We ran GGA-PBE on SnSi₃CGe₃ (Amm2) and found that its unit cell volume (Z = 2) is 307.5 Å³ and its volume per atom is 19.22 Å³. We ran DFT-LDA on rhombohedral elemental bismuth (R3̄m) and found that its unit cell volume (hexagonal axes) is 202.7 Å³ and its number of atoms in the cell is 6. We ran MACE-MPA-0 (machine-learned potential) on RhAuPb4 (I422) and found that its unit cell volume is 296.0 Å³, its number of formula units Z is 2 and its volume per atom is 24.67 Å³. We ran r²SCAN on Ti₂N₂F (I4/mmm) and found that its cell volume V (10 atoms) is 105.0 Å³. When NaZr₂BiTe₂ (R3̄m) is calculated with rMS-RPBEl, the cell volume V (hexagonal axes, 18 atoms) is 512.1 Å³ and the volume per atom is 28.45 Å³. When BaAg2Se2 (I4/mmm) is calculated with GGA-PBE, the cell volume is 253.9 Å³, the number of formula units Z is 2 and the volume per atom is 25.39 Å³. We ran GGA-PBEsol on Ti3NbMoSi3 (P4mm) and found that its unit-cell volume (8 atoms) is 120.1 Å³. We ran r2SCAN+rVV10 on ZrSe₂S (P2₁/m) and found that its volume of the unit cell (Z = 2) is 184.0 Å³.